Simulation summary

[GGA-PBEsol] Hf₄AlC₂Se (space group P6̄m2, hexagonal): volume of the conventional unit cell = 127.0 Å³, number of formula units Z = 1
[r2SCAN+rVV10] Ag₂Zn(SCN)₄ (space group C2/c, monoclinic): cell volume (60 atoms) = 1125 Å³
[SCAN] AgAuAl₂O₄ (space group P6̄m2, hexagonal): volume of the unit cell = 87.58 Å³, number of formula units Z = 1, volume per atom = 10.95 Å³
[PET-MAD-S 1.6 (machine-learned potential)] Cr₂Tl (space group I4/mmm, tetragonal): unit cell volume = 92.12 Å³, number of atoms in the cell = 6
[PET-OMat-S (machine-learned potential)] bcc Sn (space group Im-3m): volume of the unit cell (2 atoms) = 55.37 Å³, volume per atom = 27.68 Å³
[r²SCAN] Th₂CN (space group R3̄m, rhombohedral): cell volume V (hexagonal axes, 12 atoms) = 220.9 Å³
[r2SCAN+U] Li₃CrF₄ (space group P4/mmm, tetragonal): volume of the unit cell = 371.8 Å³, number of atoms in the cell = 32
[GGA-PBEsol] Hf₃Si (space group I4̄, tetragonal): conventional cell volume (Z = 8) = 618.5 Å³
[SevenNet-0 (machine-learned potential)] ScBN₂ (space group C2/m, monoclinic): conventional cell volume = 150.8 Å³, number of formula units Z = 4, volume per atom = 9.428 Å³
[BEEF-vdW] Ga₄Se₂TeS₃ (space group P1, triclinic): unit cell volume = 259.5 Å³, number of atoms in the cell = 10
[GGA-PBEsol] TlSe-type InGaSe₂: conventional cell volume = 392.5 Å³, number of formula units Z = 4
[GGA-PBE] TiSiGe (space group F222, orthorhombic): cell volume V (24 atoms) = 363.5 Å³
[r²SCAN] Sc₅In₂Te₂ (space group Cmce, orthorhombic): cell volume (Z = 4) = 866.5 Å³, volume per atom = 24.07 Å³
[HISS] CaTi₂O₄ (space group Cmcm, orthorhombic): unit cell volume (28 atoms) = 297.8 Å³
[PET-MAD-S 1.6 (machine-learned potential)] cesium lead bromide (space group I4/mcm, tetragonal): cell volume (Z = 4) = 813.0 Å³, volume per atom = 40.65 Å³
[PET-OMat-S (machine-learned potential)] iridium diboride (space group Pmmn, orthorhombic): volume of the unit cell (6 atoms) = 57.26 Å³